First-principles data

orthorhombic LiSrN [Pnma] by r²SCAN+rVV10 => cell volume V 196.4 Å³, number of formula units Z 4, volume per atom 16.37 Å³
tetragonal Hf2CB [I4_1/amd] by SevenNet-l3i5 (machine-learned potential) => cell volume V (16 atoms) 211.7 Å³